Formula, Symmetry, Method, Remark, Result
nickel palladium platinum antimonide Ni2PdPt3Sb6, #148, r2SCAN, -, "unit-cell volume (hexagonal axes, Z = 3) 706.5 Å³"
aluminium tantalate, #65, r2SCAN, -, unit-cell volume (12 atoms) 123.8 Å³; volume per atom 10.32 Å³
ScH2F, #123, r2SCAN, -, unit cell volume 60.30 Å³; number of atoms in the cell 4
magnesium zinc germanide MgZn2Ge3, #65, OFR2, -, cell volume (12 atoms) 205.4 Å³
barium titanium sulfide, #38, SCAN, -, volume of the unit cell (10 atoms) 227.5 Å³; volume per atom 22.75 Å³
Zr-Ti-Mo-Li compound ZrTiMoLi, #216, PBEsol, -, cell volume (16 atoms) 263.8 Å³; volume per atom 16.49 Å³
yttrium aluminum nitride YAl2N3, #156, revPBE, -, unit cell volume (6 atoms) 79.20 Å³
Ni-Ag-Al compound Ni3Ag3Al2, #25, PET-OMat-S (machine-learned potential), -, conventional cell volume 113.2 Å³; number of atoms in the cell 8
holmium copper arsenide HoCuAs2, #129, r2SCAN, -, unit cell volume 147.9 Å³; number of atoms in the cell 8
lanthanum oxytelluride, #139, r2SCAN, -, unit cell volume 224.6 Å³; number of atoms in the cell 10
Ni-Fe compound NiFe, #166, PBE, -, "cell volume (hexagonal axes, 6 atoms) 67.80 Å³; volume per atom 11.30 Å³"
tungsten molybdenum rhenium sulfide WMo2ReS8, #8, GFN1-xTB (tight binding), doubtful: it relaxed to a cell whose proportions differ from the given one's by over 8%, cell volume V 418.8 Å³; number of formula units Z 2
Ti2Nb7MoTe12S4, #187, r2SCAN, -, unit cell volume 649.2 Å³; number of atoms in the cell 26
Ga2Si2O7, P21/c, r2SCAN, -, conventional cell volume (Z = 2) 240.9 Å³
V-Mo compound V7Mo, #123, PBEsol, -, volume of the conventional unit cell (8 atoms) 105.8 Å³
actinium nickel oxide Ac4Ni3O9, #107, r2SCAN, -, unit-cell volume (32 atoms) 445.1 Å³